Task: estimate the PET-OMAD-S (machine-learned potential) result for CuZn2Ga in Pmm2 (remark: without LO-TO splitting).
Answer: top zone-centre optical mode 220 cm-1

Task: estimate the HSE06 result for PdGa2 in I4/mcm (remark: without LO-TO splitting).
Answer: top zone-centre optical mode 243 cm-1

Q: What does PBEsol give for K2CaCd2Te4 in C2/m (remark: without LO-TO splitting)?
A: The top zone-centre optical mode is 196 cm-1.

Q: What does GFN1-xTB (tight binding) give for NaAg4Br5 in I4/mmm (+1.6% biaxial strain in the (001) plane) (remark: without LO-TO splitting)?
A: The top zone-centre optical mode is 182 cm-1.

Q: What does r²SCAN+rVV10 give for MgHfSe3 in Cmc2_1 (remark: has imaginary modes; without LO-TO splitting)?
A: The top zone-centre optical mode is 285 cm-1.

Q: What does HSE06 give for La3CuGe3 in Imm2 (remark: without LO-TO splitting)?
A: The top zone-centre optical mode is 236 cm-1.

Task: estimate the PBEsol result for half-Heusler ZrCoAs (under biaxial strain of +2.4% in the (001) plane) (remark: without LO-TO splitting).
Answer: top zone-centre optical mode 254 cm-1

Q: What does PET-OMat-S (machine-learned potential) give for Mg3Pd2AuGa3 in P-62m (remark: without LO-TO splitting)?
A: The top zone-centre optical mode is 256 cm-1.